Calculated properties

compound; space group; case; theory; remark; result; experimental value
Tl2Ta2Si3O12; P2_13, no. 198; temperature: 300; Boltzmann equation in r2SCAN; -; "mean lattice thermal conductivity at 300 K by the Boltzmann equation in r2SCAN 0.84 W/(m K); lattice thermal conductivity in its worst direction at 300 K by the Boltzmann equation in r2SCAN 0.84 W/(m K); ratio of the best direction's lattice thermal conductivity to the worst's at 300 K by the Boltzmann equation in r2SCAN 1.00; mean width of the phonons, as a share of their frequency, in r2SCAN at 300 K 4.2 %; share of the lattice thermal conductivity that is tunnelling between modes at 300 K by the Boltzmann equation in r2SCAN 65.25 %"; -
Pt2Ge; I4/mmm, no. 139; -; r2SCAN; -; volume 16.6 Å³ per atom; -
a-Ge14Sb16Te17Se53; -; -; r2SCAN+rVV10; "a learned potential made the glass; its conductivities tend to be high"; "Cahill-Pohl minimum thermal conductivity at 300 K 0.25 W/(m K); Cahill-Pohl minimum thermal conductivity at high temperature 0.25 W/(m K); longitudinal speed of sound 2.18 km/s; transverse speed of sound 1.17 km/s"; -
SrMgBe2H8; P-3, no. 147; -; r2SCAN; -; "field gradient Vzz (Sr) 0.84 ×10²¹ V/m²; field gradient's asymmetry (Sr) 0.00; quadrupole coupling size (Sr) 6.18 MHz; highest NQR line (Sr) 1.03 MHz; field gradient Vzz (Mg) -0.92 ×10²¹ V/m²; field gradient's asymmetry (Mg) 0.00"; -
Ca3Ni2Sn4; C2/m, no. 12; -; r2SCAN; -; "permittivity at 633 nm (ε1) 1.5; permittivity at 633 nm (ε2) 17"; -
AgGaCr4S8; F-43m, no. 216; -; r2SCAN, with faces that a learned potential relaxed and DFT didn't; -; formation energy of a 5 nm particle, from slabs that a learned potential relaxed and DFT didn't -0.830 eV per atom; -
C2H4N6O4; P-1, no. 2; -; r2SCAN+rVV10; -; "electron density of states mass 12 m_e; effective density of conduction states at 300 K 1e+21 per cm³; distance to the next conduction band 0.00 eV; hole mass 47 m_e; hole density of states mass 15 m_e; effective density of valence states at 300 K 1.4e+21 per cm³"; -
TlRaIO6; P312, no. 149; -; HSE06; -; calculated band gap 3.13 eV; -
Cd3(BO3)2; Pnnm, no. 58; -; r2SCAN; -; "electron Frohlich coupling 1.88; electron polaron binding 102 meV; electron polaron mass 0.54 m_e; hole Frohlich coupling 3.88; hole polaron binding 219 meV; hole polaron mass 4.6 m_e"; -
C36H30Br2MnO2P2; P1; -; r2SCAN+rVV10; -; "field gradient Vzz (Mn) 1.80 ×10²¹ V/m²; field gradient's asymmetry (Mn) 0.28; quadrupole coupling size (Mn) 14.4 MHz; highest NQR line (Mn) 4.24 MHz"; -
CaGa2As2; R-3m, no. 166; -; r2SCAN; -; "shear modulus 44.1 GPa; Young's modulus 107 GPa; Poisson ratio 0.21; density 4.77 g/cm³; hydrostatic bulk modulus 61.8 GPa; universal anisotropy index 0.53"; CaGa2As2 (trigonal): density = 4.793 g/cm³ (200 K, calculated from X-ray cell)
NH4MnPO4·H2O; Pnma; -; r2SCAN+U+rVV10; -; "quadrupole coupling size (Mn) 7.35 MHz; highest NQR line (Mn) 1.97 MHz; field gradient Vzz (P) -1.65 ×10²¹ V/m²; field gradient's asymmetry (P) 0.92"; -
ZnHg2Te3; I-4m2; -; r2SCAN; -; volume 33.0 Å³ per atom; -
HfZn2; P-62m; -; r2SCAN; -; "interband ε2 (0.5 eV) 36; interband ε2 (0.75 eV) 46; interband ε2 (1 eV) 46; interband ε2 (1.25 eV) 38; interband ε2 (1.5 eV) 31; interband ε2 (2 eV) 26"; -
Ca4Ta6O19; I23, no. 197; -; r2SCAN; -; "elastic constant (C11) 208 GPa; elastic constant (C12) 50.2 GPa; elastic constant (C44) 15.6 GPa"; -
ScNi2Si2; I4/mmm, no. 139; temperature: 1600; PET-MAD corrected by r2SCAN; -; difference between the largest and the smallest expansion along the cell's axes, from 300 K to 1600 K, in dynamics under a potential corrected by DFT 24.6 10⁻⁶/K; -